Calculated properties

Sr0.5Pb0.5HfO3/SrHfO3 on SrHfO3(001) was studied in a dielectric-dependent hybrid + SOC, where its VBO (first layer − the second layer) equals 1.232 eV, its calculated bandgap of the first layer equals 4.245 eV and its calculated bandgap of the second layer equals 6.437 eV.

the AgNbO₃/Ba₀.₅Sr₀.₅Zr₀.₂₅Hf₀.₇₅O₃ interface on PrScO₃(001) was studied in a dielectric-dependent hybrid + SOC, where its VBO (first layer − the second layer) equals 1.15 eV, its calculated bandgap of the first layer equals 2.21 eV and its calculated bandgap of the second layer equals 5.88 eV.

Within a dielectric-dependent hybrid + SOC, the β-Ga₀.₅Al₁.₅O₃/β-Al₁.₂₅In₀.₂₅Ga₀.₅O₃ interface on β-Al₁.₂₅In₀.₂₅Ga₀.₅O₃(001) (remark: this method failed a lab check: barrier for holes) is found to have a VBO (first layer − the second layer) of -0.133 eV.

Within HSE06 + SOC, the Ge/Mg₀.₆₂₅Hg₀.₃₇₅S interface on Ge(110) is found to have a VBO (first layer − the second layer) of 1.93 eV, a calculated bandgap of the first layer of 0.716 eV and a calculated bandgap of the second layer of 2.36 eV.